First-principles data

| Crystal | Space group | Theory | Energy above hull [meV/atom] | Cohesive energy [eV/atom] | Density [g/cm³] | Formation energy with spin-orbit coupling [eV/atom] |
|---|---|---|---|---|---|---|
| triclinic (NH<sub>4</sub>)<sub>4</sub>(H<sub>6</sub>TeO<sub>6</sub>)<sub>2</sub>(P<sub>4</sub>O<sub>12</sub>)·2H<sub>2</sub>O | P-1 | r2SCAN+rVV10 | 40 | 3.96 | 2.29 | -1.210 |